Calculated properties

compound	symmetry	theory	result
orthorhombic Ti2TaNi6Pt3	Pmm2	PET-OMat-S (machine-learned potential)	volume of the conventional unit cell (Z = 1) 158.8 Å³
TaVC2	P-6	MACE-MPA-0 (machine-learned potential)	unit cell volume 129.3 Å³; number of formula units Z 3
trigonal titanium dioxide (TiO2)	P3221	GFN1-xTB (tight binding)	conventional cell volume 153.2 Å³; number of atoms in the cell 9
orthorhombic barium thorate (BaThO3)	Imma	r2SCAN+rVV10	unit-cell volume 362.8 Å³; number of atoms in the cell 20; volume per atom 18.14 Å³